Simulation summary

Mo4Hf9Ge in P6_3/mmc was studied in r2SCAN meta-GGA, where its conventional cell volume (Z = 2) equals 562.8 Å³.